Computed values

According to r²SCAN with HSE06 band edges, Ge on As's site in AuAsO4 (C2/c) (remark: further charges may be stable) has an unpaired-spin count for q = 0 of 1 and an unpaired-spin count for q = -1 of 0.00.
According to r²SCAN with HSE06 band edges, the $\mathrm{N_{As}}$ defect in orthorhombic Ca$_{3}$AsN has an unpaired-spin count for q = 0 of 0.00 and an unpaired-spin count for q = -1 of 1.
According to r²SCAN+rVV10 with HSE06 band edges, the $\mathrm{Va_{La}}$ defect in La$_{3}$ZnGaSe$_{7}$ (P6$_{3}$) has an unpaired-spin count for q = +1 of 0.00, an unpaired-spin count for q = -2 of 1 and an unpaired-spin count for q = -3 of 0.00.
At the r²SCAN with HSE06 band edges level, the $\mathrm{Mg_{Na}}$ defect in NaErO$_{2}$ (C2/c) (site multiplicity 4, Wyckoff letter e, coordinates 0 0.82 0.25) (remark: further charges may be stable) shows an unpaired-spin count for q = +1 of 0.00 and an unpaired-spin count for q = 0 of 1.
According to r²SCAN with HSE06 band edges, the $\mathrm{O_{Se}}$ defect in Mg$_{2}$OSe (Pmmn) has an unpaired-spin count for q = +1 of 1 and an unpaired-spin count for q = 0 of 0.00.
At the r²SCAN with HSE06 band edges level, the $\mathrm{N_{O}}$ defect in Ti$_{2}$SnO$_{6}$ (P$\bar{3}$1m) shows an unpaired-spin count for q = +2 of 1, an unpaired-spin count for q = +1 of 0.00 and an unpaired-spin count for q = -1 of 0.00.
According to r²SCAN with HSE06 band edges, the $\mathrm{La_{Ca}}$ defect in Ca$_{3}$AlN$_{3}$ (P2$_{1}$/c) (site multiplicity 4, Wyckoff letter e, coordinates 0.08 0.14 0.15) (remark: further charges may be stable) has an unpaired-spin count for q = +1 of 0.00 and an unpaired-spin count for q = 0 of 1.
According to r²SCAN with HSE06 band edges, S vacancy in Ag2Al2SeS3 (C2) (site 4c at 0.25 0.27 0.7) has an unpaired-spin count for q = +2 of 0.00, an unpaired-spin count for q = 0 of 0.00 and an unpaired-spin count for q = -1 of 1.
At the r²SCAN with HSE06 band edges level, the $\mathrm{Mn_{Hf}}$ defect in Hf$_{3}$SiO$_{8}$ (I$\bar{4}$2m) (4d site at (0, 0.5, 0.25)) shows an unpaired-spin count for q = +2 of 1, an unpaired-spin count for q = +1 of 2, an unpaired-spin count for q = 0 of 3, an unpaired-spin count for q = -1 of 4 and an unpaired-spin count for q = -2 of 5.
According to r²SCAN+rVV10 with HSE06 band edges, the $\mathrm{Va_{Be}}$ defect in K$_{4}$BeP$_{2}$ (R$\bar{3}$m) has an unpaired-spin count for q = +2 of 2, an unpaired-spin count for q = +1 of 1 and an unpaired-spin count for q = 0 of 0.00.
At the r²SCAN+rVV10 with HSE06 band edges level, the $\mathrm{S_{i}}$ defect in Mg$_{4}$Te$_{3}$S (Pmn2$_{1}$) shows an unpaired-spin count for q = +1 of 1, an unpaired-spin count for q = 0 of 0.00, an unpaired-spin count for q = -1 of 1 and an unpaired-spin count for q = -2 of 0.00.
According to r²SCAN with HSE06 band edges, the $\mathrm{Si_{P}}$ defect in α-FeP$_{4}$ (P2$_{1}$/c) (site multiplicity 4, Wyckoff letter e, coordinates 0.49 0.22 0.97) has an unpaired-spin count for q = 0 of 1 and an unpaired-spin count for q = -1 of 0.00.
According to r²SCAN with HSE06 band edges, the $\mathrm{Va_{Ta}}$ defect in T-YTaO$_{4}$ (I4$_{1}$/a) has an unpaired-spin count for q = +2 of 1, an unpaired-spin count for q = +1 of 0.00, an unpaired-spin count for q = 0 of 1, an unpaired-spin count for q = -2 of 1 and an unpaired-spin count for q = -5 of 0.00.
According to r²SCAN with HSE06 band edges, the $\mathrm{Cu_{Ti}}$ defect in Rb$_{2}$Cu$_{2}$TiS$_{4}$ (P4$_{2}$/mcm) has an unpaired-spin count for q = +1 of 0.00, an unpaired-spin count for q = 0 of 3, an unpaired-spin count for q = -1 of 2 and an unpaired-spin count for q = -2 of 1.
At the r²SCAN+rVV10 with HSE06 band edges level, the $\mathrm{Cr_{Mg}}$ defect in MgCd$_{4}$Te$_{5}$ (R3m) shows an unpaired-spin count for q = +1 of 3, an unpaired-spin count for q = 0 of 4 and an unpaired-spin count for q = -1 of 5.
According to r²SCAN with HSE06 band edges, the $\mathrm{Zr_{Ba}}$ defect in Ba$_{2}$Zr$_{7}$O$_{16}$ (R$\bar{3}$) (remark: further charges may be stable) has an unpaired-spin count for q = +2 of 0.00 and an unpaired-spin count for q = +1 of 1.
At the r²SCAN with HSE06 band edges level, the $\mathrm{Zr_{La}}$ defect in cubic La$_{2}$O$_{3}$ (site at 0 0 0, multiplicity 8, Wyckoff letter a) shows an unpaired-spin count for q = +1 of 0.00 and an unpaired-spin count for q = 0 of 1.
At the r²SCAN+rVV10 with HSE06 band edges level, Ni on Ca's site in SrCa2Te3 (Immm) shows an unpaired-spin count for q = +1 of 1, an unpaired-spin count for q = 0 of 2, an unpaired-spin count for q = -1 of 1 and an unpaired-spin count for q = -2 of 0.00.
At the r²SCAN+rVV10 with HSE06 band edges level, the $\mathrm{Va_{C}}$ defect in C$_{15}$H$_{18}$N$_{2}$O$_{2}$S (P$\bar{1}$) (atomic position 2i: 0.37, 0.86, 0.6) shows an unpaired-spin count for q = +1 of 1 and an unpaired-spin count for q = 0 of 0.00.
According to r²SCAN with HSE06 band edges, the $\mathrm{F_{O}}$ defect in SrZrO$_{3}$ (Pnma) (4c site (0.48, 0.25, 0.57)) (remark: further charges may be stable) has an unpaired-spin count for q = +1 of 0.00 and an unpaired-spin count for q = 0 of 1.
According to r²SCAN with HSE06 band edges, the $\mathrm{Va_{Ba}}$ defect in BaLa$_{2}$PtO$_{5}$ (P4/mbm) (remark: further charges may be stable) has an unpaired-spin count for q = -1 of 1 and an unpaired-spin count for q = -2 of 0.00.
At the r²SCAN with HSE06 band edges level, the $\mathrm{Zn_{Pt}}$ defect in Ba$_{3}$ZnPtO$_{6}$ (R$\bar{3}$c) (remark: further charges may be stable) shows an unpaired-spin count for q = 0 of 0.00, an unpaired-spin count for q = -1 of 1 and an unpaired-spin count for q = -2 of 0.00.
At the r²SCAN with HSE06 band edges level, C on O's site in Li2O2 (P-62m) (site 4h at 1/3 2/3 0.19) (remark: further charges may be stable) shows an unpaired-spin count for q = 0 of 0.00, an unpaired-spin count for q = -1 of 1 and an unpaired-spin count for q = -2 of 0.00.
According to r²SCAN with HSE06 band edges, the $\mathrm{O_{i}}$ defect in Ba$_{2}$Nb$_{2}$O$_{7}$ (Cmc2$_{1}$) (remark: further charges may be stable) has an unpaired-spin count for q = +3 of 1, an unpaired-spin count for q = +1 of 1, an unpaired-spin count for q = 0 of 0.00 and an unpaired-spin count for q = -2 of 0.00.
According to r²SCAN with HSE06 band edges, Si vacancy in breyite (CaSiO3) (P-1) (site 2i at 0.27 0.77 0.98) (remark: further charges may be stable) has an unpaired-spin count for q = -4 of 0.00.
At the r²SCAN with HSE06 band edges level, the $\mathrm{Va_{Ba}}$ defect in BaTiO$_{3}$ (C222$_{1}$) (8c site (0.01, 0.33, 0.1)) shows an unpaired-spin count for q = +3 of 1, an unpaired-spin count for q = +2 of 0.00 and an unpaired-spin count for q = -2 of 0.00.
At the r²SCAN+rVV10 with HSE06 band edges level, the $\mathrm{Te_{Zn}}$ defect in wurtzite ZnTe shows an unpaired-spin count for q = +2 of 0.00, an unpaired-spin count for q = +1 of 1, an unpaired-spin count for q = 0 of 0.00, an unpaired-spin count for q = -1 of 1 and an unpaired-spin count for q = -2 of 0.00.
According to r²SCAN with HSE06 band edges, interstitial H in alpha-Mg2V2O7 (P21/c) has an unpaired-spin count for q = +1 of 0.00 and an unpaired-spin count for q = 0 of 1.
At the r²SCAN with HSE06 band edges level, interstitial Se in CdZn4Se5 (I-4m2) shows an unpaired-spin count for q = +1 of 1 and an unpaired-spin count for q = 0 of 0.00.
According to r²SCAN with HSE06 band edges, the $\mathrm{Va_{H}}$ defect in LiCa$_{7}$Ge$_{3}$H$_{3}$ (Pnma) (4c site (0.25, 0.25, 0.04)) has an unpaired-spin count for q = +1 of 0.00, an unpaired-spin count for q = 0 of 1 and an unpaired-spin count for q = -1 of 0.00.
At the r²SCAN with HSE06 band edges level, the $\mathrm{Va_{Sn}}$ defect in Cu$_{4}$CdZnSn$_{2}$S$_{8}$ (P$\bar{4}$2m) (1d site at (0.5, 0.5, 0)) shows an unpaired-spin count for q = +1 of 1, an unpaired-spin count for q = 0 of 0.00 and an unpaired-spin count for q = -2 of 0.00.
According to r²SCAN+rVV10 with HSE06 band edges, the $\mathrm{Va_{Ga}}$ defect in InGaAlSb$_{3}$ (Imm2) has an unpaired-spin count for q = +1 of 0.00, an unpaired-spin count for q = -1 of 0.00, an unpaired-spin count for q = -2 of 1 and an unpaired-spin count for q = -3 of 0.00.